Cu2In3Sn (Fmm2), slab: large by r2SCAN -> E_ads(H) from r2SCAN 0.11 eV